According to DFT-r2SCAN, Zn4Pt4Y3 (Immm) has a cell volume of 413.8 Å³ and a number of atoms in the cell of 22. At the DFT-r2SCAN level, Rb2SbCl2F3 (Cmc21) shows a cell volume of 793.6 Å³ and a number of atoms in the cell of 32. According to BEEF-vdW, neighborite (MgNaF3) has a cell volume of 240.0 Å³, a number of formula units Z of 4 and a volume per atom of 12.00 Å³. At the DFT-r2SCAN level, LaLiOTe (P4/nmm) shows a cell volume of 173.4 Å³, a number of formula units Z of 2 and a volume per atom of 21.68 Å³. According to DFT-PBEsol, Ba2H2BrCl3 (Pm) has a cell volume (Z = 1) of 198.8 Å³. At the DFT-r2SCAN level, AcPuO6H2 (P-1) shows a cell volume of 126.5 Å³, a number of atoms in the cell of 10 and a volume per atom of 12.65 Å³. According to EAM (force field), AgPd2Fe (P4/mmm) has a cell volume (Z = 1) of 58.18 Å³. According to DFT-r2SCAN, TiPa3Ga3Sr3Ba2O18 (P3) has a cell volume of 424.5 Å³, a number of formula units Z of 1 and a volume per atom of 14.15 Å³. According to DFT-r2SCAN, Re2Pb2O9 (P-1) has a cell volume of 486.5 Å³ and a number of formula units Z of 2. At the DFT-r2SCAN level, SnInMg14 (P4/mmm) shows a cell volume (16 atoms) of 359.8 Å³. According to r2SCAN+rVV10, Cd3ZnTe4 (P63mc) has a cell volume (16 atoms) of 526.2 Å³. According to SevenNet-l3i5 (machine-learned potential), AgGeF6 (P-1) has a cell volume (Z = 1) of 114.2 Å³.